Calculated properties

DFT-r2SCAN run on ordered Hf0.5Zr1.5Sn (P-4m2, tetragonal) finished: bulk elastic modulus = 108 GPa
r²SCAN+rVV10 run on C9H11MnN9O2 (C2/c, monoclinic) finished: mean Bader atomic volume of manganese = 10.3 Å3, mean Bader atomic volume of carbon = 9.1 Å3, mean Bader atomic volume of oxygen = 17.3 Å3, mean Bader atomic volume of nitrogen = 12.7 Å3, mean Bader atomic volume of hydrogen = 5.6 Å3